Calculated properties

Crystal; Symmetry; Case; Functional; Adsorption energy of intact CH₄ (r²SCAN) [eV]
Sc5O2; C2/c; (510) surface; r²SCAN; -0.16